{"formula": "TiPt2CoGe2", "sg": "P-6m2", "xc": "r2SCAN meta-GGA", "remark": "another spin order may be lower", "magnetic moment [μB/formula unit]": 2.19}
{"formula": "Pb2F3", "sg": "P4/mmm", "xc": "r2SCAN+rVV10", "total spin moment [μB per formula unit]": 0.00}
{"formula": "Ba9Pb16Zr6Ti2O25Se2S14", "sg": "Fmm2", "xc": "r2SCAN meta-GGA", "magnetic moment per formula unit [μB]": 0.00}
{"formula": "Y5Ge3", "sg": "P6_3/mcm", "xc": "DFT (PBE)", "net magnetic moment [μB/formula unit]": 0.00}
{"formula": "KNaTe", "sg": "Pnma", "xc": "r2SCAN meta-GGA", "total spin moment [μB per formula unit]": 0.00}
{"formula": "MoPdSi", "sg": "F-43m", "xc": "DFT (PBE)", "remark": "another spin order may be lower", "total magnetic moment [μB/formula unit]": 1.89}
{"formula": "V4MoIr5", "sg": "P4/mmm", "xc": "r2SCAN meta-GGA", "total spin moment [μB per formula unit]": 2.97}
{"formula": "TaGaAl2", "sg": "I4/mmm", "xc": "r2SCAN meta-GGA", "total spin moment [μB/formula unit]": 0.00}
{"formula": "CaYZnAl", "sg": "P4mm", "xc": "r2SCAN meta-GGA", "magnetic moment [μB per formula unit]": 0.13}
{"formula": "Sr2ZrNbO6", "sg": "P2_1/c", "xc": "r2SCAN meta-GGA", "total magnetic moment [μB per formula unit]": 0.00}
{"formula": "InSb3O6(PO4)2", "sg": "R-3m", "xc": "r2SCAN+rVV10", "magnetic moment [μB/formula unit]": 0.00}
{"formula": "LiAgB2S5", "sg": "C222_1", "xc": "r2SCAN meta-GGA", "magnetic moment [μB/formula unit]": 0.00}
{"formula": "IrCo2NiGa4", "sg": "R-3m", "xc": "HSE06 hybrid DFT", "remark": "other calculations of this phase find no net moment", "magnetic moment [μB per formula unit]": 2.79}
{"formula": "Cd3MnSe4", "sg": "R3m", "xc": "HSE06 hybrid DFT", "remark": "not the ground state", "total magnetic moment [μB/formula unit]": 5.00}
{"formula": "ZrPd2Al5", "sg": "I4/mmm", "xc": "r2SCAN meta-GGA", "magnetic moment per formula unit [μB]": 0.00}
{"formula": "TlCuMn2Se3", "sg": "Cmme", "xc": "r2SCAN meta-GGA", "net magnetic moment [μB per formula unit]": 0.00}
{"formula": "chromium(II) bromide", "sg": "P4_2/mnm", "xc": "LDA (VWN)", "magnetic moment [μB per formula unit]": 4.00}
{"formula": "RbTlSn2O3", "sg": "P2_13", "xc": "r2SCAN meta-GGA", "magnetic moment per formula unit [μB]": 0.00}
{"formula": "LiCaP", "sg": "P63/mmc", "xc": "LAK", "net magnetic moment [μB/formula unit]": 0.00}
{"formula": "MnGe2Se4", "sg": "Cc", "xc": "r2SCAN meta-GGA", "total magnetic moment [μB per formula unit]": 0.00}
{"formula": "MnAs2", "sg": "C2/m", "xc": "r2SCAN meta-GGA", "remark": "the magnetic order is undecided", "magnetic moment per formula unit [μB]": 0.00}
{"formula": "MoBeB", "sg": "P63/mmc", "xc": "r2SCAN meta-GGA", "magnetic moment per formula unit [μB]": 0.00}
{"formula": "Hf2Zr2O", "sg": "C2/m", "xc": "r2SCAN meta-GGA", "magnetic moment [μB per formula unit]": 0.00}
{"formula": "LuU4O4S5", "sg": "I4/mmm", "xc": "r2SCAN meta-GGA", "remark": "the magnetic order is undecided", "net magnetic moment [μB per formula unit]": 8.88}